Calculated properties

HSE06 predicts that Al2BiSbO8 (Cmmm, No. 65) has a calculated occupied-unoccupied gap of 2.107 eV.

PBEsol predicts that a neutral Zr-on-Pd antisite defect (ZrPd) in intermetallic LiZrPdIn (F-43m, No. 216) (32-atom cell) (remark: doubtful: the moment doesn't fit the electron count, so bands are partly filled on this k-mesh) has a calculated occupied-unoccupied gap of 0.000 eV.

DD-RSH-CAM gives In on the W site (InW) in WO3 (tungstia) (P-421m, No. 113) (1 in 8) a calculated occupied-unoccupied gap of 2.284 eV, a net spin magnetic moment per cell of 3 μB and a largest on-site spin moment of 0.984 μB.

vdW-DF3-opt1 predicts that In substituting for Hg in HgZn3S3Te (Cm) (1 in 4) has a calculated occupied-unoccupied gap of 0.000 eV.

HSE06 gives Se substituting for N (site 3 of 7) in Sc4Al3N7 (R3m) (14.3% Se) a calculated occupied-unoccupied gap of 0.000 eV.

HSE06 predicts that a neutral vacancy on the Co sublattice (VCo) in MgCoCrS4 (magnesium cobalt chromium sulfide) (Imma, No. 74) (28-atom cell) has a calculated occupied-unoccupied gap of 0.000 eV, a net spin magnetic moment per cell of 9 μB and a largest on-site spin moment of 2.849 μB.

GFN1-xTB (tight binding) predicts that a neutral Ge vacancy (site 2 of 6) in Ge5Si (C2) (48-atom cell) has a calculated occupied-unoccupied gap of 0.000 eV.

PBEsol+D3(BJ) gives N on the S site (NS) in AgSbS (Pnma, No. 62) (1 in 8) a calculated occupied-unoccupied gap of 0.000 eV.